compound, space group, functional, result
LuNbN2, P63/mmc, r²SCAN, mn* parallel to the (001) plane 0.48 m_0; electron effective mass along c 0.26 m_0
ZnSnVF6, P-31c, r²SCAN+U, mn* parallel to the (001) plane 0.68 m_0; electron effective mass along c 0.58 m_0
YAsO3, R3m, r²SCAN, mn* parallel to the (001) plane 0.91 m_0; electron effective mass along c 0.97 m_0
monoclinic Ca2AsCl, C2/c, r²SCAN+rVV10, electron effective mass along a direction 8° from the reciprocal axis c* 0.42 m_0; me* along b 0.48 m_0; electron effective mass along a direction 8° from [100] 0.51 m_0
Na3Ca2US6, C2/m, r²SCAN, me* along b 4.9 m_0; electron effective mass along a 7.2 m_0
tetragonal HgCdAt4, P-4m2, r²SCAN+rVV10, mn* parallel to the (001) plane 0.14 m_0; electron effective mass along c 0.19 m_0
LuV2O6, P-1, r²SCAN+U, electron effective mass along a direction 26° from the reciprocal axis c* 9.7 m_0; electron effective mass along a direction 19° from [100] 18 m_0; conduction-band effective mass 9° off the ac-plane normal 42 m_0
monoclinic Ag4HgGe2S7, Cc, r²SCAN, me* along [101] 0.15 m_0; electron effective mass perpendicular to that direction 0.20 m_0
monoclinic NaCr(SeO4)2, C2/m, r²SCAN, me* along b 1.1 m_0; electron effective mass along a 2.8 m_0
orthorhombic SrTi2O5, Cmcm, r²SCAN, electron effective mass along a 1.1 m_0; electron effective mass along c 2.4 m_0; me* along b 26 m_0
monoclinic NpO2(SeO3), P2_1/m, r²SCAN+rVV10, electron effective mass m* along a direction tilted 21° from the reciprocal axis a* 39 m_0
monoclinic samarium orthoantimonate, P2_1/c, r²SCAN, me* along b 0.48 m_0; electron effective mass along a direction 8° from the reciprocal axis c* 0.54 m_0; electron effective mass along a direction 8° from [100] 0.68 m_0
tetragonal K2TaNbO6, P4mm, r²SCAN, mn* parallel to the (001) plane 0.31 m_0; electron effective mass along c 11 m_0
NBrCl, P-1, r²SCAN+rVV10, effective mass mn* for electrons 10° away from [11−1] 0.65 m_0; effective mass mn* for electrons 23° away from [1−10] 2.7 m_0; effective mass mn* for electrons 15° away from [101] 27 m_0
KNa3RuO5, C2/m, r²SCAN, electron effective mass along a 12 m_0; me* along b 19 m_0
monoclinic BaNb3O7N, Cm, r²SCAN, me* along b 0.54 m_0; electron effective mass along c 1.7 m_0
monoclinic K2Ac2PaTe6, C2/m, r²SCAN+rVV10, electron effective mass along a 3.1 m_0; me* along b 3.3 m_0; conduction-band effective mass normal to the (001) plane 21 m_0
trigonal Pd2ZrO6, P-31m, r²SCAN, mn* parallel to the (001) plane 1.3 m_0; electron effective mass along c 0.77 m_0
Li2NiO2, Immm, r²SCAN+U, electron effective mass along a 0.90 m_0; electron effective mass along c 1.4 m_0; me* along b 7.6 m_0
triclinic K3GeO3(NH2), P-1, r²SCAN, effective mass mn* for electrons 11° away from [011] 0.42 m_0; electron effective mass perpendicular to that direction 0.47 m_0
triclinic Al11O15N, P1, r²SCAN, electron effective mass m* along a direction tilted 30° from the reciprocal axis a* 0.39 m_0; effective electron mass at 48° to the c direction 0.41 m_0; effective mass of electrons at an angle of 40° to the crystallographic b axis 0.41 m_0
RbTaMoO6, Imma, r²SCAN, electron effective mass along a 1.2 m_0; electron effective mass along c 3.9 m_0; me* along b 7.5 m_0
Ca5Nb4O15, P-3m1, r²SCAN, mn* parallel to the (001) plane 1.1 m_0; electron effective mass along c 6.3 m_0
C15H15NO2, P-1, r²SCAN+rVV10, effective mass mn* for electrons 7° away from [011] 2.9 m_0; electron effective mass m* along a direction tilted 17° from the reciprocal axis a* 5.0 m_0; effective mass mn* for electrons 19° away from [01−1] 31 m_0